Simulation summary

DFT (r2SCAN) predicts that orthorhombic Ge1 Pt2 Sc1 (space group Cmcm) has a convex hull distance ΔE_hull of 0.0 meV/atom, a cohesive energy of 5.86 eV/atom, a density of states at the Fermi energy of 0.28 per eV per atom, an unrenormalized Sommerfeld coefficient γ0 of 2.60 mJ/(mol K²), a ρ_calc of 12.67 g/cm³ and a ΔEf with SOC of -1.016 eV/atom. DFT (r2SCAN) gives MgZrPd2Bi2 (space group I-42d) a convex hull distance ΔE_hull of 0.0 meV/atom, a cohesive energy of 3.97 eV/atom, a density of states at the Fermi energy of 0.01 per eV per atom, an unrenormalized Sommerfeld coefficient γ0 of 0.12 mJ/(mol K²), a ρ_calc of 9.13 g/cm³ and a ΔEf with SOC of -0.568 eV/atom. DFT (r2SCAN) gives Sr2IrSi (space group Amm2) a convex hull distance ΔE_hull of 57 meV/atom, a cohesive energy of 4.41 eV/atom, a density of states at the Fermi energy of 0.44 per eV per atom, an unrenormalized Sommerfeld coefficient γ0 of 4.12 mJ/(mol K²), a ρ_calc of 5.93 g/cm³ and a ΔEf with SOC of -0.549 eV/atom. DFT (r2SCAN) predicts that hexagonal Ga3 La3 Ni2 (space group P-62m) has a convex hull distance ΔE_hull of 182 meV/atom, a cohesive energy of 4.15 eV/atom, a density of states at the Fermi energy of 0.77 per eV per atom, an unrenormalized Sommerfeld coefficient γ0 of 14.56 mJ/(mol K²) and a ρ_calc of 6.91 g/cm³.